[DFT-r2SCAN] Ti2NbPd8 (space group C2/m): density of states at the Fermi level = 0.47 per eV per atom
[r2SCAN+rVV10] BaAl2O4(0001) covered by ZrB12(111): shortest interfacial contact distance = 1.57 Å, interface dipole = 3.35 eV
[DFT-r2SCAN] ZnO(000-1) with a RhIn overlayer: interfacial energy per unit area (γ_int) = 1.23 J/m^2
[DFT-r2SCAN] La5Al3 (space group I4/mcm): La 5d contribution to N(EF) in states per eV per La atom = 0.99, La 4f contribution to N(EF) in states per eV per La atom = 0.099, Al 3p contribution to N(EF) in states per eV per Al atom = 0.59
[DFT-HSE06] YSc2N3 (space group P4/nmm), (100) slab, d_slab = 9.8 Å: valence band maximum below the vacuum level = 3.57 eV
[r2SCAN+rVV10] Rb2HgO (space group Cm): distance to the convex hull = 75 meV atom⁻¹, E_coh = 2.12 eV per atom, crystal density = 5.14 g/cm3, ΔEf with SOC = -0.808 eV per atom
[DFT-PBEsol] ScTi3Mo2Al2 (space group P-4m2): V/N = 16.1 A^3/atom
[DD-RSH-CAM] SrNb2O4 (space group Pbcm), H interstitial (H_i): (+/-) defect level above the top of the valence band = 0.53 eV, (+/-) defect level below the bottom of the conduction band = 1.52 eV